Mg4Ni2TiO8 (I4/mmm) by HSE06 => volume of the conventional unit cell (Z = 2) 295.8 Å³
ZnSiN2 (R3m) by PBE+D3 => cell volume V (hexagonal axes, Z = 3) 127.4 Å³, volume per atom 10.62 Å³
YScAlInN4 (P2/m) by r²SCAN => conventional cell volume 93.75 Å³, number of atoms in the cell 8, volume per atom 11.72 Å³
Ga3P2As (I-4m2) by GFN1-xTB (tight binding) => volume of the unit cell (Z = 2) 275.5 Å³
CsCl-type PuTe by HSE06 => volume of the unit cell (2 atoms) 57.52 Å³
Hf2MoPd (P4/mmm) by PBEsol => conventional cell volume (Z = 1) 70.54 Å³
Fe7Pd3 (P4/nmm) by r²SCAN => cell volume (Z = 2) 258.2 Å³
pyrite-type OsSe2 by PBE => unit-cell volume 217.2 Å³, number of atoms in the cell 12
Ta2Ag (P-3m1) by MACE-MPA-0 (machine-learned potential) => cell volume (3 atoms) 53.65 Å³
La2BiSb2 (Immm) by HSE06 => unit-cell volume 316.5 Å³, number of formula units Z 2
Sr2RhZn3Sn4 (P-4m2) by r²SCAN => volume of the unit cell 237.7 Å³, number of atoms in the cell 10
C15 UAl2 by r²SCAN (remark: doubtful) => unit cell volume (Z = 8) 456.5 Å³
AuZn (P-6m2) by r²SCAN => unit cell volume (Z = 1) 36.68 Å³
C4H9N7 (P21/m) by rVV10 => cell volume 355.6 Å³, number of formula units Z 2
Ag2MgGeTe4 (I-42m) by HSE06+D3 => unit cell volume 485.3 Å³, number of atoms in the cell 16
BaCuScTe3 (Cmcm) by HSEsol => unit cell volume 680.9 Å³, number of atoms in the cell 24
Cd3Se2Te (Imm2) by r²SCAN => unit-cell volume (12 atoms) 370.3 Å³
La4ZnCdAs8 (I-42m) by r²SCAN => conventional cell volume 691.2 Å³, number of formula units Z 2
Zr3CN2 (I4/mmm) by PET-OMat-S (machine-learned potential) => conventional cell volume (12 atoms) 149.4 Å³
Cr3ZnInO8 (P63mc) by PBE+U => cell volume 299.0 Å³, number of formula units Z 2
GaAl3AsSb3 (Cm) by PET-OMAD-S (machine-learned potential) => unit-cell volume 437.7 Å³, number of formula units Z 2, volume per atom 27.36 Å³
MgH4O2I2 (C2/m) by r2SCAN+D3(BJ) => cell volume 342.1 Å³, number of atoms in the cell 18
Ta3In (P4/mmm) by r²SCAN => volume of the conventional unit cell (Z = 1) 74.84 Å³, volume per atom 18.71 Å³
La2RuC4 (Ibam) by r²SCAN => cell volume 443.2 Å³, number of formula units Z 4
LaAu4Sb2 (R-3m) by r²SCAN => unit cell volume (hexagonal axes) 490.6 Å³, number of formula units Z 3
TlIBr2 (R-3m) by r2SCAN+rVV10 => unit cell volume (hexagonal axes) 532.6 Å³, number of atoms in the cell 12
Ti4TaN4 (I4/m) by r²SCAN => unit cell volume (Z = 2) 191.2 Å³, volume per atom 10.62 Å³
CoNi3Al4 (R3) by PBEsol => volume of the conventional unit cell (hexagonal axes, Z = 3) 286.5 Å³
BSiPN4 (R3) by PBEsol => cell volume V (hexagonal axes) 248.2 Å³, number of atoms in the cell 21, volume per atom 11.82 Å³
WRu5Si4 (P4/mmm) by PBEsol => unit cell volume 127.2 Å³, number of formula units Z 1
K3RbAg2Sb2 (Pm) by MACE-MPA-0 (machine-learned potential) => unit cell volume 286.6 Å³, number of atoms in the cell 8
CdSb2O4 (Pbcn) by r2SCAN+D4 => volume of the conventional unit cell 483.0 Å³, number of formula units Z 4